First-principles data

When rhombohedral HfZrAuC (R3m, rhombohedral) is calculated with r2SCAN, the 2p-projected electron count per C site in the occupied bands is 3.3 and the carbon 2p band centre (filled states only, Fermi level at zero) is -3.38 eV.
We ran r2SCAN on monoclinic LiAgV2O4F4 (P2/c, monoclinic) and found that its 2p-projected electron count per F site in the occupied bands is 5.6 and its VBM-referenced center of mass of the occupied F 2p partial DOS is -3.90 eV.
We ran r2SCAN on tetragonal Zr5Ni2Al (I4/mmm, tetragonal) and found that its 4d-projected electron count per Zr site in the occupied bands is 3.2, its zirconium 4d band centre (filled states only, Fermi level at zero) is -1.82 eV, its 3d-projected electron count per Ni site in the occupied bands is 8.8, its nickel 3d band centre (filled states only, Fermi level at zero) is -2.19 eV, its 3p-projected electron count per Al site in the occupied bands is 2.4 and its aluminum 3p band centre (filled states only, Fermi level at zero) is -2.19 eV.
When half-Heusler MnPdSb is calculated with r2SCAN, the 5p-projected electron count per Sb site in the occupied bands is 3.8 and the antimony 5p band centre (filled states only, Fermi level at zero) is -3.39 eV.
When orthorhombic LaAsS (Pnma, orthorhombic) is calculated with r2SCAN, the 5d-projected electron count per La site in the occupied bands is 1.9, the 4f-projected electron count per La site in the occupied bands is 0.2, the lanthanum 4f band centre (filled states only, Fermi level at zero) is -2.03 eV, the 4s-projected electron count per As site in the occupied bands is 1.7, the arsenic 4s band centre (filled states only, Fermi level at zero) is -10.43 eV and the 4p-projected electron count per As site in the occupied bands is 3.4.
When orthorhombic Gd2LuSbO7 (Imma, orthorhombic) is calculated with r2SCAN, the 2p-projected electron count per O site in the occupied bands is 5.0 and the VBM-referenced center of mass of the occupied O 2p partial DOS is -2.62 eV.
When trigonal Ra3In2MoO9 (P-3m1, trigonal) is calculated with r2SCAN, the 5s-projected electron count per In site in the occupied bands is 0.5, the VBM-referenced center of mass of the occupied In 5s partial DOS is -5.38 eV, the 5p-projected electron count per In site in the occupied bands is 0.8, the VBM-referenced center of mass of the occupied In 5p partial DOS is -3.63 eV, the 4d-projected electron count per Mo site in the occupied bands is 3.4 and the VBM-referenced center of mass of the occupied Mo 4d partial DOS is -4.55 eV.
When Ce2Rh6H (Fm-3m) is calculated with r2SCAN, the 1s-projected electron count per H site in the occupied bands is 1.0 and the hydrogen 1s band centre (filled states only, Fermi level at zero) is -7.61 eV.
When orthorhombic AgInF4 (Cmmm, orthorhombic) is calculated with r2SCAN, the 2p-projected electron count per F site in the occupied bands is 5.6 and the VBM-referenced center of mass of the occupied F 2p partial DOS is -4.25 eV.
We ran r2SCAN on Cu4CrTe4 (I-42m) and found that its 5p-projected electron count per Te site in the occupied bands is 4.6 and its tellurium 5p band centre (filled states only, Fermi level at zero) is -3.23 eV.
We ran r2SCAN on orthorhombic NaCdVO4 (Cmcm, orthorhombic) and found that its 4d-projected electron count per Cd site in the occupied bands is 9.9, its VBM-referenced center of mass of the occupied Cd 4d partial DOS is -6.58 eV, its 3d-projected electron count per V site in the occupied bands is 3.0, its VBM-referenced center of mass of the occupied V 3d partial DOS is -2.91 eV, its 2p-projected electron count per O site in the occupied bands is 5.0 and its VBM-referenced center of mass of the occupied O 2p partial DOS is -1.82 eV.
We ran r2SCAN on orthorhombic Ba3CrN3 (Cmcm, orthorhombic) and found that its 5p-projected electron count per Ba site in the occupied bands is 5.9, its barium 5p band centre (filled states only, Fermi level at zero) is -14.13 eV, its 3d-projected electron count per Cr site in the occupied bands is 4.5, its chromium 3d band centre (filled states only, Fermi level at zero) is -3.47 eV, its 2p-projected electron count per N site in the occupied bands is 4.3 and its nitrogen 2p band centre (filled states only, Fermi level at zero) is -3.64 eV.
When La2Ir2In (C2/c) is calculated with r2SCAN, the 5d-projected electron count per La site in the occupied bands is 2.1, the lanthanum 5d band centre (filled states only, Fermi level at zero) is -2.60 eV, the 4f-projected electron count per La site in the occupied bands is 0.2, the lanthanum 4f band centre (filled states only, Fermi level at zero) is -1.95 eV, the 5d-projected electron count per Ir site in the occupied bands is 8.0 and the iridium 5d band centre (filled states only, Fermi level at zero) is -2.54 eV.
When Rb2AmBr6 (C2/m) is calculated with r2SCAN+rVV10, the 4p-projected electron count per Rb site in the occupied bands is 6.0, the VBM-referenced center of mass of the occupied Rb 4p partial DOS is -9.68 eV, the 6d-projected electron count per Am site in the occupied bands is 2.2, the 5f-projected electron count per Am site in the occupied bands is 6.1, the VBM-referenced center of mass of the occupied Am 5f partial DOS is -1.33 eV and the 4p-projected electron count per Br site in the occupied bands is 5.4.
When tetragonal HfNiPt (P4/nmm, tetragonal) is calculated with r2SCAN, the 5d-projected electron count per Hf site in the occupied bands is 2.9, the hafnium 5d band centre (filled states only, Fermi level at zero) is -3.15 eV, the 3d-projected electron count per Ni site in the occupied bands is 8.9, the nickel 3d band centre (filled states only, Fermi level at zero) is -1.71 eV, the 5d-projected electron count per Pt site in the occupied bands is 8.9 and the platinum 5d band centre (filled states only, Fermi level at zero) is -4.45 eV.
We ran r2SCAN on ScMn3Pt12 (P4/mmm) and found that its 3d-projected electron count per Sc site in the occupied bands is 1.9, its scandium 3d band centre (filled states only, Fermi level at zero) is -3.18 eV, its 3d-projected electron count per Mn site in the occupied bands is 5.5, its manganese 3d band centre (filled states only, Fermi level at zero) is -2.86 eV, its 5d-projected electron count per Pt site in the occupied bands is 9.0 and its platinum 5d band centre (filled states only, Fermi level at zero) is -3.45 eV.
We ran r2SCAN on orthorhombic Sr3Cu4Sb4 (Immm, orthorhombic) and found that its 3d-projected electron count per Cu site in the occupied bands is 9.8, its copper 3d band centre (filled states only, Fermi level at zero) is -2.92 eV, its 5s-projected electron count per Sb site in the occupied bands is 1.7, its antimony 5s band centre (filled states only, Fermi level at zero) is -9.73 eV, its 5p-projected electron count per Sb site in the occupied bands is 4.4 and its antimony 5p band centre (filled states only, Fermi level at zero) is -2.92 eV.
We ran r2SCAN+rVV10 on tetragonal Tl2TeI2Br4 (I4/m, tetragonal) and found that its 6s-projected electron count per Tl site in the occupied bands is 2.0, its VBM-referenced center of mass of the occupied Tl 6s partial DOS is -3.88 eV, its 6p-projected electron count per Tl site in the occupied bands is 0.8, its 5s-projected electron count per Te site in the occupied bands is 2.0, its VBM-referenced center of mass of the occupied Te 5s partial DOS is -11.02 eV and its 5p-projected electron count per Te site in the occupied bands is 3.0.
When Fr2Mg2Te3 (C2/m) is calculated with r2SCAN+rVV10, the 5s-projected electron count per Te site in the occupied bands is 1.9, the VBM-referenced center of mass of the occupied Te 5s partial DOS is -10.31 eV, the 5p-projected electron count per Te site in the occupied bands is 5.3 and the VBM-referenced center of mass of the occupied Te 5p partial DOS is -1.68 eV.
When MnZrSe4 (C2/m) is calculated with r2SCAN+rVV10, the 3d-projected electron count per Mn site in the occupied bands is 5.3, the manganese 3d band centre (filled states only, Fermi level at zero) is -3.50 eV, the 4d-projected electron count per Zr site in the occupied bands is 2.7, the 4p-projected electron count per Se site in the occupied bands is 4.5 and the selenium 4p band centre (filled states only, Fermi level at zero) is -2.74 eV.
When monoclinic Au7Zn3 (C2/m, monoclinic) is calculated with r2SCAN, the 5d-projected electron count per Au site in the occupied bands is 9.8, the gold 5d band centre (filled states only, Fermi level at zero) is -4.79 eV, the 3d-projected electron count per Zn site in the occupied bands is 10 and the zinc 3d band centre (filled states only, Fermi level at zero) is -7.82 eV.
We ran r2SCAN on monoclinic Ag7Au2In2 (C2/m, monoclinic) and found that its 5p-projected electron count per In site in the occupied bands is 2.5 and its indium 5p band centre (filled states only, Fermi level at zero) is -3.26 eV.
We ran r2SCAN on trigonal KTlPtF6 (P-31c, trigonal) and found that its 3p-projected electron count per K site in the occupied bands is 6.0, its VBM-referenced center of mass of the occupied K 3p partial DOS is -11.35 eV, its 6s-projected electron count per Tl site in the occupied bands is 1.9, its VBM-referenced center of mass of the occupied Tl 6s partial DOS is -2.30 eV, its 6p-projected electron count per Tl site in the occupied bands is 0.3 and its VBM-referenced center of mass of the occupied Tl 6p partial DOS is -3.81 eV.
We ran r2SCAN on MnCo3As4 (P2/m) and found that its 4p-projected electron count per As site in the occupied bands is 3.7 and its arsenic 4p band centre (filled states only, Fermi level at zero) is -4.21 eV.